- Sr2IrPtSn4 [Amm2]: BLYP unit cell volume (Z = 2) 432.5 Å³
- LiCuAlGaSe4 [I-4]: SCAN+rVV10 unit cell volume 350.2 Å³, number of formula units Z 2, volume per atom 21.89 Å³
- YNp2CN2 [P4/nmm]: r²SCAN unit cell volume 185.0 Å³, number of formula units Z 2
- Ti4Al3 [P6/mmm]: LDA unit cell volume (Z = 1) 108.3 Å³, volume per atom 15.47 Å³
- Na(O2)F2 [P-1]: r2SCAN+rVV10 unit cell volume 61.45 Å³, number of formula units Z 1
- PbZn4Se5 [I4/mmm]: PET-OMat-S (machine-learned potential) unit cell volume (20 atoms) 439.4 Å³
- K3B9C19N4 [R3m]: r²SCAN unit cell volume (hexagonal axes, 105 atoms) 1303 Å³
- Li4InTaO6 [C2]: r²SCAN unit cell volume (Z = 2) 238.6 Å³